DFT results

| crystal | space group | theory | electronic heat capacity coefficient γ [mJ/(mol K²)] |
|---|---|---|---|
| PdNi6Sn4 | P3m1 | PBEsol+DMFT | 22.81 |